Q: What does r2SCAN+rVV10 give for a-Si0.67H0.25C0.08 (ρ = 2.216 g/cm³) (remark: a learned potential made the glass; the alloy has partly unmixed)?
A: The calculated pressure is 2.7 GPa.

Q: What does r2SCAN+rVV10 give for a-Si0.49C0.4H0.11 (ρ = 2.428 g/cm³) (remark: a learned potential made the glass)?
A: The calculated pressure is -7.4 GPa.

Q: What does r2SCAN+rVV10 give for a-C–H (60 at.% C and 40 at.% H, ρ = 2.391 g/cm³) (remark: a learned potential made the glass; the glass is under strong stress)?
A: The calculated pressure is 22.9 GPa.

Q: What does r2SCAN+rVV10 give for amorphous C95H5 at 3.389 g/cm³ (remark: a learned potential made the glass; the glass is under strong stress)?
A: The calculated pressure is 27.3 GPa.